Calculated properties

| formula | case | theory | remark | result |
|---|---|---|---|---|
| interfacial phosphorus impurity on silicon lattice sites, TiSi(001) on Si(111) | 1.95×10¹⁴ per cm² | HSE06 | the contact is strongly strained; an idealized interface; the same calculation in r2SCAN failed its lab check | energy of the substitutional solute deep inside the Si region, relative to the primary interface site 1.37 eV; site energy when replacing a host atom in the third silicon atomic layer, with the main interface site taken as zero 1.11 eV; energy change on moving the impurity from the main interface site to the Si site in the first atomic layer of TiSi 0.00 eV; E(Si site, bulk TiSi) − E(main interface site) 0.53 eV |
| interstitial hydrogen atom at the interface of In0.5Ga0.5P grown on (001)-oriented GaAs | 1.56×10¹⁴ per cm² | r2SCAN | - | energy of an interstitial in bulk GaAs relative to the main interface site 0.21 eV; energy of an interstitial at the interface relative to the main interface site 0.00 eV; energy of an interstitial in bulk In0.5Ga0.5P relative to the main interface site -0.05 eV |
| NiGe(212)/Ge(001), F interstitial at the interface | 1.55×10¹⁴ per cm² | r2SCAN | another sort of site lies lower; the contact is strongly strained; an idealized interface; this method failed its lab check | energy of an interstitial in Ge away from the interface, relative to the main interface site 1.29 eV; energy of an interstitial at the interface relative to the main interface site 0.00 eV; energy of an interstitial in bulk NiGe relative to the main interface site 2.34 eV; E(Ni site, bulk NiGe) − E(main interface site) 1.98 eV |